Task: estimate the a learned potential, on a structure that the potential relaxed and DFT didn't result for triclinic CaSiB2O6 [P1, #1].
Answer: volume after relaxation with a machine-learning interatomic potential instead of DFT 9.74 Å3/atom, energy of formation ΔEf from a machine-learned interatomic potential at the geometry optimized with that potential rather than DFT -3.028 eV atom⁻¹ and energy relative to competing phases from a machine-learning potential, on a geometry optimized with the potential but not with DFT 88 meV atom⁻¹

Q: What does a learned potential, on a structure that the potential relaxed and DFT didn't give for cubic Zr3ZnAl [P213, #198]?
A: The volume after relaxation with a machine-learning interatomic potential instead of DFT is 19.40 Å3/atom, the energy of formation ΔEf from a machine-learned interatomic potential at the geometry optimized with that potential rather than DFT is -0.254 eV atom⁻¹ and the energy relative to competing phases from a machine-learning potential, on a geometry optimized with the potential but not with DFT is 95 meV atom⁻¹.

Task: estimate the a learned potential, on a structure that the potential relaxed and DFT didn't result for GaAlTe2 [I4cm].
Answer: volume after relaxation with a machine-learning interatomic potential instead of DFT 27.57 Å3/atom, energy of formation ΔEf from a machine-learned interatomic potential at the geometry optimized with that potential rather than DFT -0.423 eV atom⁻¹ and energy relative to competing phases from a machine-learning potential, on a geometry optimized with the potential but not with DFT 51 meV atom⁻¹

Q: What does a learned potential, on a structure that the potential relaxed and DFT didn't give for La3HfSiN3S4 [P63]?
A: The volume after relaxation with a machine-learning interatomic potential instead of DFT is 19.50 Å3/atom, the energy of formation ΔEf from a machine-learned interatomic potential at the geometry optimized with that potential rather than DFT is -1.748 eV atom⁻¹ and the energy relative to competing phases from a machine-learning potential, on a geometry optimized with the potential but not with DFT is 354 meV atom⁻¹.

Task: estimate the a learned potential, on a structure that the potential relaxed and DFT didn't result for orthorhombic VNiB3 [Cmcm, #63].
Answer: volume after relaxation with a machine-learning interatomic potential instead of DFT 7.85 Å3/atom, energy of formation ΔEf from a machine-learned interatomic potential at the geometry optimized with that potential rather than DFT -0.522 eV atom⁻¹ and energy relative to competing phases from a machine-learning potential, on a geometry optimized with the potential but not with DFT 6 meV atom⁻¹

Q: What does a learned potential, on a structure that the potential relaxed and DFT didn't give for rhombohedral RuRh3Ge4 [R3, #146]?
A: The volume after relaxation with a machine-learning interatomic potential instead of DFT is 14.10 Å3/atom, the energy of formation ΔEf from a machine-learned interatomic potential at the geometry optimized with that potential rather than DFT is -0.489 eV atom⁻¹ and the energy relative to competing phases from a machine-learning potential, on a geometry optimized with the potential but not with DFT is 45 meV atom⁻¹.

Task: estimate the a learned potential, on a structure that the potential relaxed and DFT didn't result for cubic Na2AuIn [F-43m, #216].
Answer: volume after relaxation with a machine-learning interatomic potential instead of DFT 20.96 Å3/atom, energy of formation ΔEf from a machine-learned interatomic potential at the geometry optimized with that potential rather than DFT -0.189 eV atom⁻¹ and energy relative to competing phases from a machine-learning potential, on a geometry optimized with the potential but not with DFT 47 meV atom⁻¹

Q: What does a learned potential, on a structure that the potential relaxed and DFT didn't give for tetragonal Ta4NiH5 [I-4, #82]?
A: The volume after relaxation with a machine-learning interatomic potential instead of DFT is 9.56 Å3/atom, the energy of formation ΔEf from a machine-learned interatomic potential at the geometry optimized with that potential rather than DFT is -0.069 eV atom⁻¹ and the energy relative to competing phases from a machine-learning potential, on a geometry optimized with the potential but not with DFT is 122 meV atom⁻¹.

Task: estimate the a learned potential, on a structure that the potential relaxed and DFT didn't result for tetragonal Tb5Ni2Tl [I4/mcm, #140].
Answer: volume after relaxation with a machine-learning interatomic potential instead of DFT 24.19 Å3/atom, energy of formation ΔEf from a machine-learned interatomic potential at the geometry optimized with that potential rather than DFT -0.394 eV atom⁻¹ and energy relative to competing phases from a machine-learning potential, on a geometry optimized with the potential but not with DFT -10 meV atom⁻¹

Task: estimate the a learned potential, on a structure that the potential relaxed and DFT didn't result for BaMnO2 [C2/c].
Answer: volume after relaxation with a machine-learning interatomic potential instead of DFT 17.06 Å3/atom, energy of formation ΔEf from a machine-learned interatomic potential at the geometry optimized with that potential rather than DFT -2.364 eV atom⁻¹ and energy relative to competing phases from a machine-learning potential, on a geometry optimized with the potential but not with DFT 134 meV atom⁻¹